ordered AgGa0.5Al0.5O2 in #164, Sr_Ag center by r²SCAN with HSE06 band edges → trap level Et − Ev (+1/0) 2.37 eV, trap depth Ec − Et (+1/0) 0.06 eV
Na2Te2O5 in C2/c, Co on Te's site, site 8f at 0.06 0.5 0.18 by r²SCAN with HSE06 band edges (remark: further charges may be stable) → trap level Et − Ev (-2/-3) 3.92 eV, trap depth Ec − Et (-2/-3) 0.17 eV
La2O3 glass, vanadium atom occupying a lanthanum site, mean over sites by DFT-HSE06 (remark: this method failed its lab check; a learned potential made the glass) → trap level Et − Ev (+2/+1) 2.51 eV, trap depth Ec − Et (+2/+1) 2.25 eV, trap level Et − Ev (+1/0) 3.22 eV, trap depth Ec − Et (+1/0) 1.53 eV, trap level Et − Ev (0/-1) 4.05 eV, trap depth Ec − Et (0/-1) 0.71 eV
Au(SeO3)Cl in #2, Li_i center by DFT-HSE06 (remark: further charges may be stable) → trap level Et − Ev (+1/0) 2.18 eV, trap depth Ec − Et (+1/0) 0.57 eV
double perovskite Ba2TmNbO6, K_Ba center by DD-RSH-CAM (remark: further charges may be stable; 4f levels left out) → trap level Et − Ev (+1/-1) 1.29 eV, trap depth Ec − Et (+1/-1) 4.33 eV
Hf2ZrPt4Sb4 in #121, Sn_Sb center, site 4e at 0 0 0.27 by r²SCAN with HSE06 band edges → trap level Et − Ev (0/-1) 0.02 eV, trap depth Ec − Et (0/-1) 1.45 eV
AgBi2Se3Cl in #11, Cl_Se center, site 2e at 0.2 0.25 0.66 by r²SCAN+rVV10 with HSE06 band edges → trap level Et − Ev (+1/0) 1.10 eV, trap depth Ec − Et (+1/0) 0.00 eV
m-ZrO2, (Ga_Zr–Ca_Zr) defect complex by DFT-HSE06 (remark: the host may rearrange around Ca_Zr–Ga_Zr(+1); a lower state of Ca_Zr–Ga_Zr(+1) may be missing; the host may rearrange around Ca_Zr–Ga_Zr(0); a level of Ca_Zr–Ga_Zr may be missing) → trap level Et − Ev (+1/0) 0.64 eV, trap depth Ec − Et (+1/0) 4.57 eV
cubic Sc2O3, Fe_i center by DFT-HSE06 (remark: further charges may be stable) → trap level Et − Ev (+1/0) 5.37 eV, trap depth Ec − Et (+1/0) 0.34 eV
3C-SiC in F-43m, C on Si's site next to a vacancy of Si by DFT-HSE06 (remark: C_Si–v_Si(+1) can rearrange into a lower defect; C_Si–v_Si can rearrange into a lower defect) → trap level Et − Ev (+1/0) 0.43 eV, trap depth Ec − Et (+1/0) 1.79 eV
CdZnGe2P4 in I-4, interstitial H by DFT-HSE06 → trap level Et − Ev (+1/-1) 1.39 eV, trap depth Ec − Et (+1/-1) 0.46 eV
Mg3Se2S in #9, F_S center by DFT-HSE06 → trap level Et − Ev (+1/0) 3.16 eV, trap depth Ec − Et (+1/0) 0.69 eV, trap level Et − Ev (0/-1) 3.46 eV, trap depth Ec − Et (0/-1) 0.39 eV
Rb2SrThS4 in P2/m, Th vacancy by r²SCAN+rVV10 with HSE06 band edges (remark: further charges may be stable) → trap level Et − Ev (+2/+1) 0.70 eV, trap depth Ec − Et (+2/+1) 2.51 eV, trap level Et − Ev (+1/0) 1.01 eV, trap depth Ec − Et (+1/0) 2.19 eV, trap level Et − Ev (-3/-4) 2.53 eV, trap depth Ec − Et (-3/-4) 0.67 eV
AgCuCdSiSe4 in #82, Li_Cd center by r²SCAN with HSE06 band edges → trap level Et − Ev (0/-1) 0.07 eV, trap depth Ec − Et (0/-1) 1.30 eV
bixbyite In2O3 in #206, (Va_In–Ti_In) defect complex by DFT-HSE06 (remark: the host may rearrange around Ti_In–v_In(+2); the host may rearrange around Ti_In–v_In(+1)) → trap level Et − Ev (+2/+1) 0.53 eV, trap depth Ec − Et (+2/+1) 2.07 eV
zinc-blende GeSi in F-43m, H on Ge's site by r²SCAN with HSE06 band edges → trap level Et − Ev (0/-1) 0.53 eV, trap depth Ec − Et (0/-1) 0.57 eV